Calculated properties

orthorhombic MnFe14Al [Cmmm] (+0.5% strain applied along the [001] axis) was studied in DFT (PBEsol), where its V/N equals 11.0 Å³/atom.
Hf5ZnSb2 [I4/mcm] was studied in r2SCAN meta-GGA, where its V/N equals 20.6 Å³/atom.
Si_{Al} in theta-alumina [C2/m] (4i site at (0.09, 0, 0.3), under the growth conditions most favorable for the defect) was studied in r²SCAN with HSE06 band edges (remark: further charges may be stable), where its ΔH_f (E_F = E_VBM + E_g/2) equals -0.20 eV.
Within r²SCAN+rVV10, rhombohedral CsCePo2 [R-3m] (remark: Three compounds that might be among its lowest competing phases, Cs3Ce11Po18 (structure by analogy, space group C2/m, with 32 atoms in its primitive cell), CsCe3Po5 (structure by analogy, space group Pnma, with 36 atoms in its primitive cell) and Ce10Po19 (structure by analogy, space group P4_2/n, with 58 atoms in its primitive cell), went uncalculated, so the energy above the hull may be too low) is found to have an energy above hull (E_hull) of 0.0 meV per atom.
Within r2SCAN meta-GGA, monoclinic Sr2Pd3Ge2 [C2/m] is found to have an avg. Bader vol. (Sr) of 19.7 Å³, an avg. Bader vol. (Pd) of 23.4 Å³ and an avg. Bader vol. (Ge) of 21.9 Å³.
cubic LaRhTe [F-43m] was studied in vdW-DF3-opt1 (remark: without LO-TO splitting), where its ω_max(Γ) equals 155 cm^-1.
rhombohedral SnSbTe3 [R3m] was studied in r²SCAN+rVV10, where its theoretical VBM–CBM gap equals 0.00 eV.
orthorhombic PdGeSe [Pca21] was studied in r²SCAN+rVV10, where its mass per unit volume equals 7.72 g/cm3, its energy relative to the most stable decomposition products equals -32 meV per atom and its atomization energy per atom equals 4.19 eV/atom.